{"compound": "VIr3(111)/hexagonal MoS2(0001) junction", "method": "r²SCAN+rVV10", "minimum atom–atom distance between film and substrate [Å]": 2.34, "interface dipole [eV]": 0.584}
{"compound": "CoSi2(110)/Ta3N5(001) junction", "method": "r²SCAN+rVV10", "minimum atom–atom distance between film and substrate [Å]": 1.80, "interface dipole [eV]": 0.81}
{"compound": "Pm-3m FeCo(110) on F-43m BAs(110)", "method": "r²SCAN+rVV10", "minimum atom–atom distance between film and substrate [Å]": 2.20, "interface dipole [eV]": 0.22}
{"compound": "NiGe(001)/Ba4Sb2O(001) junction", "method": "r²SCAN+rVV10", "minimum atom–atom distance between film and substrate [Å]": 2.74, "interface dipole [eV]": 1.48}
{"compound": "TaP(001)/RhSi(100) junction", "method": "r²SCAN+rVV10", "minimum atom–atom distance between film and substrate [Å]": 2.59}
{"compound": "V8N(110)/K3Sb(10-11) junction", "method": "r²SCAN+rVV10", "minimum atom–atom distance between film and substrate [Å]": 2.75, "interface dipole [eV]": 2.52}
{"compound": "LaSe(100)/cubic ZrO2(111) junction", "method": "r²SCAN+rVV10", "minimum atom–atom distance between film and substrate [Å]": 2.36, "interface dipole [eV]": -0.83}
{"compound": "Fe(110)/rhombohedral Al2O3(0001) junction, fit 2", "method": "r²SCAN+rVV10", "minimum atom–atom distance between film and substrate [Å]": 2.23, "interface dipole [eV]": 1.14}
{"compound": "Ir(110)/Ga2Se3(010) junction", "method": "r²SCAN+rVV10", "minimum atom–atom distance between film and substrate [Å]": 2.39, "interface dipole [eV]": 0.23}
{"compound": "ZrIr3(110)/BP(110) junction", "method": "r²SCAN+rVV10", "minimum atom–atom distance between film and substrate [Å]": 2.08, "interface dipole [eV]": -0.71}
{"compound": "P63/m Nb3Te4(10-10) on P-4m2 HgCdTe2(100) [zincblende (110)]", "method": "r²SCAN+rVV10", "minimum atom–atom distance between film and substrate [Å]": 2.74, "interface dipole [eV]": -1.28}
{"compound": "Fm-3m Al(110) on Fd-3m La2Hf2O7(110)", "method": "r²SCAN+rVV10", "minimum atom–atom distance between film and substrate [Å]": 1.82, "interface dipole [eV]": 1.92}
{"compound": "PdCoO2(01-12)/SrBi2O4(100) junction", "method": "r²SCAN+rVV10", "minimum atom–atom distance between film and substrate [Å]": 1.94, "interface dipole [eV]": 2.29}
{"compound": "P-4m2 Si3Ge(110) [diamond structure (100)] on P4/nmm BiOF(001)", "method": "r²SCAN+rVV10", "minimum atom–atom distance between film and substrate [Å]": 1.68, "interface dipole [eV]": -0.09}
{"compound": "P-31c Ti6O(0001) on Pnma BaSi2O5(100)", "method": "r²SCAN+rVV10", "minimum atom–atom distance between film and substrate [Å]": 2.08, "interface dipole [eV]": 4.50}
{"compound": "Ca(100)/BaAgP(10-10) junction", "method": "r²SCAN+rVV10", "minimum atom–atom distance between film and substrate [Å]": 2.75, "interface dipole [eV]": -0.678}
{"compound": "Fm-3m Cu(100) on Pnma Ca2Sn(001)", "method": "r²SCAN+rVV10", "minimum atom–atom distance between film and substrate [Å]": 2.73, "interface dipole [eV]": 1.74}
{"compound": "GaAs(100)/Cu2ZnSnS4(100) junction", "method": "r²SCAN+rVV10", "minimum atom–atom distance between film and substrate [Å]": 2.32}
{"compound": "LiPd(10-10)/PdCu3(100) junction", "method": "r²SCAN+rVV10", "minimum atom–atom distance between film and substrate [Å]": 2.39}
{"compound": "hexagonal NbN(10-10)/InN(11-20) junction", "method": "r²SCAN+rVV10", "minimum atom–atom distance between film and substrate [Å]": 1.97, "interface dipole [eV]": 0.954}
{"compound": "cubic ZnS(100)/Cu3TaS4(100) junction, fit 2", "method": "r²SCAN+rVV10", "minimum atom–atom distance between film and substrate [Å]": 2.26}
{"compound": "Cr3Si(100)/Lu2O3(100) junction", "method": "r²SCAN+rVV10", "minimum atom–atom distance between film and substrate [Å]": 1.87, "interface dipole [eV]": 2.28}
{"compound": "Ir2Si(001)/ZnCN2(110) junction", "method": "r²SCAN+rVV10", "minimum atom–atom distance between film and substrate [Å]": 1.84, "interface dipole [eV]": -0.0624}
{"compound": "I41md NbP(001) on P4132 Nb3Al2C(100)", "method": "r²SCAN+rVV10", "minimum atom–atom distance between film and substrate [Å]": 2.12}